Computed values

| crystal | symmetry | case | functional | remark | result |
|---|---|---|---|---|---|
| Nb3MoN4 | P-6m2 | - | DFT-PBEsol | - | DOS within ~0.2 eV of E$_{F}$ 0.275 states/eV per atom; modulus of rigidity (Hill average) 182.3 GPa; VRH-averaged elastic modulus E 465.6 GPa; elastic stiffness constant C$_{11}$ 614.5 GPa; elastic stiffness constant C$_{12}$ 231.0 GPa; elastic stiffness constant C$_{13}$ 201.5 GPa |
| B2 RuAl | Pm-3m | -0.75% biaxial strain in the (111) plane | DFT (r2SCAN) | - | DOS within ~0.2 eV of E$_{F}$ 0.747 states/eV per atom; ⟨v$_{F}$⟩ 5.858 10⁵ m/s; direction-averaged Drude plasma frequency 8.113 eV; intraband plasma frequency ω$_{p}$ (E ∥ ab) 8.148 eV; bare c-axis plasma frequency ω$_{p}$,c 8.043 eV; ρ$_{0λ}$ averaged over transport directions 5.518 10⁻¹⁶ Ω m² |
| WAs | I41md | on the lattice of NbAs | DFT-PBEsol | - | DOS within ~0.2 eV of E$_{F}$ 0.696 states/eV per atom; ⟨v$_{F}$⟩ 3.830 10⁵ m/s |
| Rh | Fm-3m | at 6 GPa | DFT-PBEsol | - | DOS within ~0.2 eV of E$_{F}$ 1.228 states/eV per atom; ⟨v$_{F}$⟩ 6.368 10⁵ m/s |
| HfNb2N3 | I4/mmm | - | DFT-PBEsol | - | DOS within ~0.2 eV of E$_{F}$ 0.406 states/eV per atom; direction-averaged Drude plasma frequency 8.329 eV; intraband plasma frequency ω$_{p}$ (E ∥ ab) 9.742 eV; bare c-axis plasma frequency ω$_{p}$,c 4.277 eV; ρ$_{0λ}$ averaged over transport directions 6.364 10⁻¹⁶ Ω m²; in-plane ρ$_{0}$ × λ (⊥ c) 4.814 10⁻¹⁶ Ω m² |
| Hf$_{2}$RuC | P6$_{3}$/mmc | - | DFT-PBEsol | - | DOS within ~0.2 eV of E$_{F}$ 0.623 states/eV per atom; modulus of rigidity (Hill average) 95.16 GPa; VRH-averaged elastic modulus E 246.8 GPa; elastic stiffness constant C$_{11}$ 340.4 GPa; elastic stiffness constant C$_{12}$ 105.8 GPa; elastic stiffness constant C$_{13}$ 137.5 GPa |
| Hf$_{2}$Ge | I4/mcm | -0.75% biaxial strain in the (001) plane | DFT-PBEsol | - | DOS within ~0.2 eV of E$_{F}$ 0.389 states/eV per atom; direction-averaged Drude plasma frequency 3.912 eV; intraband plasma frequency ω$_{p}$ (E ∥ ab) 3.005 eV; bare c-axis plasma frequency ω$_{p}$,c 5.278 eV; ρ$_{0λ}$ averaged over transport directions 17.06 10⁻¹⁶ Ω m²; in-plane ρ$_{0}$ × λ (⊥ c) 26.27 10⁻¹⁶ Ω m² |
| (110) RuFe$_{2}$Ni surface | P4/mmm | 4.2 Å film | DFT-PBE | doubtful: the cells may differ in a second way, such as a distortion that only some of them made, so their differences needn't come from the stated change | DOS within ~0.2 eV of E$_{F}$ 1.474 states/eV per atom; spin polarization P close to the Fermi level -12.50 %; highest spin moment of any atom 2.842 μB |
| TiS$_{2}$ (titanium disulphide) | I4$_{1}$/amd | - | DFT-PBEsol | doubtful | DOS within ~0.2 eV of E$_{F}$ 0.255 states/eV per atom |
| B2 rhodium aluminide | - | at 1.5 GPa | rev-vdW-DF2 | - | DOS within ~0.2 eV of E$_{F}$ 0.260 states/eV per atom; ⟨v$_{F}$⟩ 5.527 10⁵ m/s |
| Ti$_{3}$NiSi$_{4}$ | Pm | - | DFT-PBE | - | DOS within ~0.2 eV of E$_{F}$ 0.483 states/eV per atom |
| SnCu | P6$_{3}$/mmc | on the lattice of AlCu | DFT (r2SCAN) | - | DOS within ~0.2 eV of E$_{F}$ 0.415 states/eV per atom; ⟨v$_{F}$⟩ 9.410 10⁵ m/s; direction-averaged Drude plasma frequency 10.62 eV; intraband plasma frequency ω$_{p}$ (E ∥ ab) 11.70 eV; bare c-axis plasma frequency ω$_{p}$,c 8.008 eV; ρ$_{0λ}$ averaged over transport directions 5.798 10⁻¹⁶ Ω m² |